First-principles data

RbK7SrMgW4ReO20(AsO4) in P1 (no spin) was studied in HSE06, where its atomic volume equals 19.5 A^3/atom.
Zn4BeSe5 in No. 160 was studied in r²SCAN, where its atomic volume equals 21.6 A^3/atom.